Computed values

* PtPdCaSi2 (space group I-4m2, tetragonal): r2SCAN nearest-neighbour spacing d(Si–Si) 2.41 Å, nearest-neighbour Pd–Si distance 2.45 Å, nearest-neighbour Pt–Si distance 2.45 Å, nearest-neighbour Ca–Si distance 3.20 Å
* MoMg3O6 (space group R-3, rhombohedral): r2SCAN nearest-neighbour Mo–O distance 1.91 Å, nearest-neighbour Mg–O distance 2.01 Å
* Nb2WFe (space group P4/mmm): r2SCAN nearest-neighbour Nb–Fe distance 2.72 Å, nearest-neighbour Nb–W distance 2.76 Å
* RhMgSr (space group P-62m, hexagonal): r2SCAN nearest-neighbour Mg–Rh distance 2.84 Å, nearest-neighbour Sr–Rh distance 3.07 Å
* Rb2ScPuSe4 (space group P2/m): r2SCAN+rVV10 nearest-neighbour Sc–Se distance 2.75 Å, nearest-neighbour Pu–Se distance 2.91 Å, nearest-neighbour Rb–Se distance 3.34 Å
* hungchaoite (MgB4O5(OH)4·7H2O): r2SCAN+rVV10 nearest-neighbour H–O distance 0.97 Å, nearest-neighbour B–O distance 1.37 Å, nearest-neighbour Mg–O distance 2.05 Å
* MgTaMoO6 (space group P42nm): r2SCAN+U nearest-neighbour Mo–O distance 1.91 Å, nearest-neighbour Ta–O distance 1.95 Å, nearest-neighbour Mg–O distance 2.03 Å
* MnCu4Se4 (space group I-42m, tetragonal): r2SCAN nearest-neighbour Cu–Se distance 2.40 Å, nearest-neighbour Mn–Se distance 2.47 Å